anti-ReO3 Cu3N was studied in r²SCAN with HSE06 band edges, where its p-type doping limit above the VBM equals 0.62 eV and its depth of the n-type pinning level below EC equals -0.45 eV.
orthorhombic Pb5ZrTi4O15 (Cmm2, No. 35) was studied in r²SCAN with HSE06 band edges (remark: only lower bounds), where its p-type doping limit above the VBM equals 0.40 eV and its depth of the n-type pinning level below EC equals 0.77 eV.
Within r²SCAN with HSE06 band edges, cubic Sr6TiO8 (Fm-3m, No. 225) (remark: only lower bounds) is found to have a p-type doping limit above the VBM of 1.49 eV and a depth of the n-type pinning level below EC of 0.26 eV.
orthorhombic NdPS (Pnma, No. 62) was studied in r²SCAN with HSE06 band edges, where its p-type doping limit above the VBM equals -0.57 eV and its depth of the n-type pinning level below EC equals -1.15 eV.